We ran r2SCAN meta-GGA on Rb2TlI3 (space group Immm) and found that its mean electronic dielectric constant ε∞ is 3.301 and its zero-frequency electronic refractive index (directional average) is 1.817.

When Ir2Ga2Si (space group P-3m1) is calculated with r2SCAN meta-GGA, the resistivity × MFP, worst axis is 15.1 ×10⁻¹⁶ Ω m².

We ran r2SCAN meta-GGA on CaPtIn5 (space group P4/mmm) and found that its ε2 at 3 eV excluding the intraband (Drude) term is 14 and its ε2 at 5 eV excluding the intraband (Drude) term is 4.9.

When Ba3In2O5Te (space group P4/mmm) is calculated with r²SCAN + SOC (remark: The undoped crystal's own electrons and holes change the coefficient by 10 μV/K or more up to 10¹⁹ per cm³ at 300 K, up to 10²⁰ at 600 K and up to 10²⁰ at 900 K, and the second set's often at heavier doping and lower temperature too. Those values, of which some even have their sign reversed, hang on the gap, and on giving electrons and holes the same relaxation time. r2SCAN usually makes a gap too narrow. HSE06 gives these bands a gap of 0.42 eV), the intrinsic thermopower at 300 K with a scattering rate proportional to the density of states is -118 μV K⁻¹, the intrinsic thermopower at 600 K with a scattering rate proportional to the density of states is -110 μV K⁻¹ and the intrinsic thermopower at 900 K with a scattering rate proportional to the density of states is -105 μV K⁻¹.

When La4SbAs2Te (space group P2/m) is calculated with r²SCAN+rVV10, the shear modulus is 38.1 GPa, the modulus of elasticity is 95.9 GPa, the Poisson ratio is 0.26, the volumetric mass density is 6.25 g/cc, the bulk modulus of elasticity is 65.7 GPa and the universal anisotropy index A^U is 1.4.

We ran r²SCAN with HSE06 band edges on interstitial O in Hf3TiO8 (space group P-1) and found that its number of unpaired electrons in the +2 charge state is 0.00, its number of unpaired electrons in the +1 charge state is 1, its number of unpaired electrons in the 0 charge state is 0.00 and its number of unpaired electrons in the -2 charge state is 0.00.

We ran PBEsol+DMFT on FePtCuNi2 (space group Pm) (Pm order with 43% unlike pairs) and found that its maximum PM-phase persistent d-shell moment is 2.393 μB and its largest equal-time local magnetic moment of any d shell is 2.679 μB.

When Ca4PbO5 (space group I4) (on the lattice of Sr4PbO5) is calculated with TM, the calculated band gap is 2.74 eV.